Simulation summary

Crystal	Symmetry	Method	Result
Sr2Ag2NpS5	C2/m	r²SCAN	electric field gradient V<sub>zz</sub> at Ag 7.74 ×10²¹ V/m²; (V<sub>xx</sub> − V<sub>yy</sub>)/V<sub>zz</sub> at the Ag site 0.59; electric field gradient V<sub>zz</sub> at Sr 3.82 ×10²¹ V/m²; (V<sub>xx</sub> − V<sub>yy</sub>)/V<sub>zz</sub> at the Sr site 0.21; magnitude of the Sr quadrupole coupling constant 28.2 MHz; maximum strontium nuclear quadrupole resonance (NQR) frequency 4.68 MHz
TiZn<sub>7</sub>	No. 166	r²SCAN	electric field gradient V<sub>zz</sub> at Ti -1.85 ×10²¹ V/m²; (V<sub>xx</sub> − V<sub>yy</sub>)/V<sub>zz</sub> at the Ti site 0.00; magnitude of the Ti quadrupole coupling constant 11.0 MHz; maximum titanium nuclear quadrupole resonance (NQR) frequency 2.37 MHz
Ti<sub>2</sub>Se<sub>3</sub>	No. 163	r²SCAN	electric field gradient V<sub>zz</sub> at Se 3.24 ×10²¹ V/m²; (V<sub>xx</sub> − V<sub>yy</sub>)/V<sub>zz</sub> at the Se site 0.49
K<sub>2</sub>LaP<sub>2</sub>S<sub>7</sub>	No. 14	r2SCAN+rVV10	electric field gradient V<sub>zz</sub> at La -8.51 ×10²¹ V/m²; (V<sub>xx</sub> − V<sub>yy</sub>)/V<sub>zz</sub> at the La site 0.75; magnitude of the La quadrupole coupling constant 42.4 MHz; maximum lanthanum nuclear quadrupole resonance (NQR) frequency 8.54 MHz